SrAgPO4 in Cmcm | DFT-PBEsol | E<sub>form</sub> -2.2 eV/atom
NiC<sub>2</sub>N<sub>4</sub>H<sub>2</sub> (nickel(II) bis(hydrogencyanamide)) in Pnnm | DFT-r2SCAN | hole effective mass along [001] 0.93 m0 | effective hole mass parallel to b 3.3 m0 | a-axis hole mass m<sub>h</sub>,a 6.5 m0